{"formula": "monoclinic AuAsO₄", "sg": "No. 15", "xc": "r2SCAN+D3(BJ)-ATM", "unit-cell volume [Å³]": 356.6, "number of atoms in the cell": 24}